Simulation summary

At the r²SCAN level, ScSn2 [I41/amd] shows a DOS(EF) of 0.47 per eV per atom. At the r²SCAN level, the (10-1) surface of X2-erbium oxyorthosilicate (top layer O, then O and Er) shows an outward shift δz of outer O atoms with respect to mid-slab of -0.12 Å.